Simulation summary

Compound & Symmetry & Method & Unit cell volume (Z = 2) [Å³] \\
\hline
InAu7O4 & C2/m & r2SCAN meta-GGA & 445.9 \\